First-principles data

According to WC, cubic LiTaOsGe [No. 216] has a conventional cell volume of 227.6 Å³ and a number of atoms in the cell of 16.
At the PBE level, monoclinic Li2WO3 [No. 15] shows a conventional cell volume of 210.2 Å³, a number of atoms in the cell of 24 and a volume per atom of 8.759 Å³.
At the rev-vdW-DF2 level, monoclinic Sn8SSe4Te3 [No. 6] shows a conventional cell volume of 463.2 Å³, a number of formula units Z of 1 and a volume per atom of 28.95 Å³.
At the r²SCANh level, triclinic Ca15Zn4BeO20 [No. 1] shows a conventional cell volume of 517.2 Å³ and a number of formula units Z of 1.
At the HSE06 level, monoclinic Ta3Mo3CN5 [No. 3] shows a conventional cell volume (12 atoms) of 123.9 Å³.
According to PBEsol, tetragonal Nb3Au2 [No. 139] has a conventional cell volume (10 atoms) of 172.1 Å³ and a volume per atom of 17.21 Å³.
At the LDA level, orthorhombic Ni3Ag [No. 25] shows a conventional cell volume of 46.50 Å³ and a number of atoms in the cell of 4.
At the r²SCAN+rVV10 level, Sc3SBr7 [P3m1] shows a conventional cell volume of 309.3 Å³ and a number of atoms in the cell of 11.
At the r2SCAN level, Ni3Sb [P63/mmc] shows a conventional cell volume (Z = 2) of 100.5 Å³.
At the HSEsol level, orthorhombic Pb3Pt2Sn5O20 [No. 65] shows a conventional cell volume of 719.4 Å³ and a number of formula units Z of 2.
At the PET-OMat-S (machine-learned potential) level, fluorite-type Al2Pt [Fm-3m] shows a conventional cell volume (12 atoms) of 211.5 Å³.
According to mBEEF, Cs2HfF6 [P-3m1] has a conventional cell volume (9 atoms) of 182.0 Å³.
At the PBE level, orthorhombic BaPbZr2O6 [No. 65] shows a conventional cell volume of 297.5 Å³ and a number of atoms in the cell of 20.
At the PET-OMAD-S (machine-learned potential) level, trigonal Nb3TiB2Sn2 [No. 156] shows a conventional cell volume of 128.2 Å³ and a number of formula units Z of 1.
At the AM05 level, tetragonal Pb4SSe2Te [No. 123] shows a conventional cell volume of 235.2 Å³, a number of formula units Z of 1 and a volume per atom of 29.40 Å³.
At the PBEsol level, cubic CsRbAgBiCl6 [No. 216] shows a conventional cell volume of 1207 Å³, a number of formula units Z of 4 and a volume per atom of 30.17 Å³.
At the MACE-MPA-0 (machine-learned potential) level, Ti3Ag3Au [Amm2] shows a conventional cell volume of 482.5 Å³ and a number of atoms in the cell of 28.
According to r²SCAN+rVV10, Ca4SbBr5 [C2/m] has a conventional cell volume of 650.6 Å³, a number of atoms in the cell of 20 and a volume per atom of 32.53 Å³.
At the r2SCAN level, orthorhombic La3Y3Mg2InAl3 [No. 44] shows a conventional cell volume (24 atoms) of 651.7 Å³.
At the PBEsol level, HfSi3C2Ge2 [P-4m2] shows a conventional cell volume (8 atoms) of 119.6 Å³.
According to r2SCAN, rhombohedral MnAlSbS [No. 160] (remark: not the ground state) has a conventional cell volume (hexagonal axes) of 309.7 Å³, a number of atoms in the cell of 12 and a volume per atom of 25.81 Å³.
At the PET-MAD-S 1.6 (machine-learned potential) level, tetragonal Zr3PdZn2 [No. 123] (remark: doubtful: it relaxed to a cell whose proportions differ from the given one's by over 8%) shows a conventional cell volume (Z = 1) of 110.4 Å³ and a volume per atom of 18.40 Å³.
According to r2SCAN, orthorhombic W2AlB2 [No. 59] has a conventional cell volume of 110.6 Å³ and a number of formula units Z of 2.
According to PBEsol, trigonal V5HfCN5 [No. 156] has a conventional cell volume (12 atoms) of 108.4 Å³ and a volume per atom of 9.034 Å³.